formula & space group & case & theory & remark & formation energy (E$_F$ = E$_g$/2) [eV] \\
\hline
sphalerite (zinc monosulfide) & - & hydrogen at an interstitial site, in the growth that favours it most & r²SCAN with HSE06 band edges & - & 2.11 \\
monoclinic IrO$_9$V$_3$ & C2/c, no. 15 & iridium vacancy, in the growth that favours it most & r²SCAN with HSE06 band edges & further charges may be stable & 2.90 \\